First-principles data

Formula  Space group  Case  Theory  Result
Na19K21Cl40  Imm2, orthorhombic  -  r²SCAN+rVV10  heat of formation -2.18 eV atom⁻¹
2 nm of TiN with Σ5(210) boundaries lined with Mg and O  -  -  DFT (PBE)  Cu solution energy 1.11 eV; E_m(Cu) 0.957 eV; boundary energy σ_GB 1.33 J m-2
KCl  -  -  r²SCAN+D3(BJ)  directionally averaged hole effective mass (harmonic mean) 1.694 m0
Mn4BaSiSb2  P4/mmm, tetragonal  -  r2SCAN meta-GGA  volumetric mass density 5.53 g/cm3; cohesive energy per atom 3.59 eV atom⁻¹
GaZnNi3Ge  P-6m2, hexagonal  -  r2SCAN meta-GGA  mean atomic volume 13.8 Å^3/atom
Bi2YLuO6  R3, rhombohedral  -  r²SCAN+D4  total magnetic moment per atom 0.00 μ_B/atom
sinoite (Si2N2O)  -  external pressure of 4 GPa  r2SCAN meta-GGA  average electron effective mass 0.46 m0
rhombohedral GeSe  -  2D form, 5L  rev-vdW-DF2  cleavage energy 1.01 J m-2